DFT results

When NaTlZrBr6 (P-31c) is calculated with r2SCAN+rVV10, the cell volume V is 610.2 Å³ and the number of formula units Z is 2. We ran DFT-r2SCAN on Na₂CdHfSe₂Te₂ (Fmm2, #42) and found that its cell volume V (32 atoms) is 1101 Å³. When Ag6Si2O7 (C2/m) is calculated with DFT-r2SCAN, the cell volume V is 1279 Å³ and the number of formula units Z is 6. When La₃RhPt₂In₃ (P6̄2m, #189) is calculated with DFT-r2SCAN, the cell volume V (9 atoms) is 214.4 Å³. When In₂Ga₂Te₃S (Fmm2, #42) is calculated with DFT-PBEsol, the cell volume V is 863.8 Å³ and the number of formula units Z is 4. We ran DFT-r2SCAN on TbGa₃ (P6₃/mmc, #194) and found that its cell volume V is 153.3 Å³ and its number of formula units Z is 2. We ran DFT-PBEsol on SrPd₂As₂ (I4/mmm, #139) and found that its cell volume V (Z = 2) is 193.8 Å³ and its volume per atom is 19.38 Å³. We ran DFT-PBEsol on Y₂TaNbSn₂ (P4̄m2, #115) and found that its cell volume V (6 atoms) is 138.7 Å³ and its volume per atom is 23.12 Å³. When Ba2Ru3O9 (I23) is calculated with DFT-r2SCAN, the cell volume V (Z = 4) is 831.6 Å³. When Sn₃S₂I₂ (C2/m, #12) is calculated with optB88-vdW, the cell volume V (14 atoms) is 487.6 Å³. We ran r2SCAN+rVV10 on In₃₃As₂₈S₇ (R3, #146) and found that its cell volume V (hexagonal axes, Z = 3) is 5732 Å³. When LiCrGe₃O₈ (Pc, #7) is calculated with PBE+U, the cell volume V is 351.0 Å³ and the number of formula units Z is 2. When BaEuAl₈ (Cmmm, #65) is calculated with DFT-PBE, the cell volume V (Z = 2) is 449.3 Å³. We ran r2SCAN+rVV10 on RbLiBaCl4 (P21/m) and found that its cell volume V (14 atoms) is 382.8 Å³ and its volume per atom is 27.34 Å³. We ran SevenNet-0 (machine-learned potential) on MnGa (Pm3̄m, #221) and found that its cell volume V is 28.24 Å³ and its number of formula units Z is 1. When BaNiSi₂O₆ (C2/c, #15) is calculated with r2SCAN+U, the cell volume V (40 atoms) is 488.0 Å³.